Simulation summary

Within r²SCAN, an interstitial H atom ($\mathrm{H_{i}}$) in V$_{8}$C$_{7}$ in P4$_{3}$32 is found to have a H binding energy (one added atom) of 0.04 eV, a partial atomic volume of a single added H atom of 0.1 Å3 and a Δμ$_{tot}$ of the cell upon incorporation of a single H atom of 0.00 μB.